Computed values

Compound	Space group	Functional	Result
C9H3BCl4F2N2	P-1, #2	r²SCAN+rVV10 shifted to the HSE06 gap	refractive index in the long-wavelength limit 2.04; high-frequency dielectric constant ε_∞ 4.14; optical birefringence (λ → ∞) 0.969; Δn at 589 nm 3.001; E_onset (direct absorption, α = 1/μm) 2.07 eV
Rb2As3	Fmmm, #69	r²SCAN+rVV10 shifted to the HSE06 gap	refractive index in the long-wavelength limit 2.73; high-frequency dielectric constant ε_∞ 7.45; optical birefringence (λ → ∞) 0.946; Δn at 589 nm 0.803; E_onset (direct absorption, α = 1/μm) 1.16 eV; theoretical blueshift of the absorption onset from the bandgap 0.22 eV
KLi2RhF6	C2/c, #15	r²SCAN shifted to the HSE06 gap	refractive index in the long-wavelength limit 1.51; high-frequency dielectric constant ε_∞ 2.29; real refractive index (589 nm) 1.52; optical birefringence (λ → ∞) 0.042; Δn at 589 nm 0.046; Abbe value 56
C16H13Cl2P	P-1	r²SCAN+rVV10 shifted to the HSE06 gap	refractive index in the long-wavelength limit 1.94; high-frequency dielectric constant ε_∞ 3.76; real refractive index (589 nm) 2.08; optical birefringence (λ → ∞) 0.631; Δn at 589 nm 0.877; E_onset (direct absorption, α = 1/μm) 3.01 eV
12R-Ba4CeMn3O12	-	r²SCAN+U shifted to the HSE06 gap	refractive index in the long-wavelength limit 2.20; high-frequency dielectric constant ε_∞ 4.83; real refractive index (589 nm) 2.28; optical birefringence (λ → ∞) 0.090; Δn at 589 nm 0.108; Abbe value 19
Ga4V2O9	P-3c1, #165	r²SCAN+U shifted to the HSE06 gap	refractive index in the long-wavelength limit 2.00; high-frequency dielectric constant ε_∞ 4.02; real refractive index (589 nm) 2.04; optical birefringence (λ → ∞) 0.050; Δn at 589 nm 0.059; E_onset (direct absorption, α = 1/μm) 2.86 eV
KAuAsS3	C2/m, #12	r²SCAN+rVV10 shifted to the HSE06 gap	refractive index in the long-wavelength limit 2.42; high-frequency dielectric constant ε_∞ 5.87; real refractive index (589 nm) 2.67; optical birefringence (λ → ∞) 0.082; Δn at 589 nm 0.207; E_onset (direct absorption, α = 1/μm) 2.32 eV
Mg14NiFeO16	Pmmm	r²SCAN+U shifted to the HSE06 gap	refractive index in the long-wavelength limit 1.76; high-frequency dielectric constant ε_∞ 3.09; real refractive index (589 nm) 1.78; optical birefringence (λ → ∞) 0.020; Δn at 589 nm 0.026; Abbe value 47